First-principles data

silver iridium fluoride (Ag$_6$IrF$_{12}$) (space group R$\bar{3}$, no. 148) / r2SCAN meta-GGA / minimum iridium–fluorine bond distance d$_{min}$: 1.94 Å / minimum silver–fluorine bond distance d$_{min}$: 2.18 Å
sodium calcium mercury antimonide (NaCaHgSb) (space group F$\bar{4}$3m, no. 216) / r²SCAN+rVV10 / minimum calcium–mercury bond distance d$_{min}$: 3.25 Å / minimum calcium–antimony bond distance d$_{min}$: 3.25 Å / minimum sodium–mercury bond distance d$_{min}$: 3.25 Å
YBi$_2$SbO$_8$ (space group Cmmm, no. 65) / r2SCAN meta-GGA / minimum antimony–oxygen bond distance d$_{min}$: 2.00 Å / minimum bismuth–oxygen bond distance d$_{min}$: 2.18 Å / minimum yttrium–oxygen bond distance d$_{min}$: 2.23 Å
Ti$_2$Co$_2$Ni$_2$GaAl (space group P$\bar{4}$m2, no. 115) / r2SCAN meta-GGA / minimum nickel–aluminum bond distance d$_{min}$: 2.53 Å / minimum titanium–cobalt bond distance d$_{min}$: 2.53 Å / minimum titanium–nickel bond distance d$_{min}$: 2.53 Å / minimum cobalt–gallium bond distance d$_{min}$: 2.54 Å
Gd2CuGa3 (space group P3m1) / r2SCAN meta-GGA / minimum copper–gallium bond distance d$_{min}$: 2.54 Å / first-neighbor distance r(Ga–Ga): 2.60 Å / minimum gadolinium–copper bond distance d$_{min}$: 2.93 Å / minimum gadolinium–gallium bond distance d$_{min}$: 2.98 Å
Nb32N3 (space group P2/m) / r2SCAN meta-GGA / minimum niobium–nitrogen bond distance d$_{min}$: 2.07 Å / first-neighbor distance r(Nb–Nb): 2.74 Å
Pd8Cu2Sb (space group C2/m) / r2SCAN meta-GGA / minimum palladium–copper bond distance d$_{min}$: 2.58 Å / minimum palladium–antimony bond distance d$_{min}$: 2.68 Å
CaZn2MnF8 (space group I-4) / r²SCAN+U / minimum zinc–fluorine bond distance d$_{min}$: 1.93 Å / minimum manganese–fluorine bond distance d$_{min}$: 2.22 Å / minimum calcium–fluorine bond distance d$_{min}$: 2.29 Å
CeCdPN (space group R-3m) / r2SCAN meta-GGA / minimum cerium–nitrogen bond distance d$_{min}$: 2.19 Å / minimum cadmium–phosphorus bond distance d$_{min}$: 2.53 Å
Ca-Sc-Ta-Ir compound CaScTaIr$_2$ (space group I$\bar{4}$m2, no. 119) / r2SCAN meta-GGA / first-neighbor distance r(Ir–Ir): 2.59 Å / minimum scandium–iridium bond distance d$_{min}$: 2.62 Å / minimum tantalum–iridium bond distance d$_{min}$: 2.62 Å / minimum calcium–iridium bond distance d$_{min}$: 3.35 Å
Zr-Mo-Ni compound Zr$_4$MoNi (space group F$\bar{4}$3m, no. 216) / r2SCAN meta-GGA / minimum zirconium–nickel bond distance d$_{min}$: 2.59 Å / first-neighbor distance r(Mo–Mo): 2.88 Å / minimum zirconium–molybdenum bond distance d$_{min}$: 2.95 Å
CuMn$_2$(PO$_4$)$_3$ (space group P$\bar{1}$, no. 2) / r²SCAN+U / minimum phosphorus–oxygen bond distance d$_{min}$: 1.49 Å / minimum manganese–oxygen bond distance d$_{min}$: 1.83 Å / minimum copper–oxygen bond distance d$_{min}$: 1.92 Å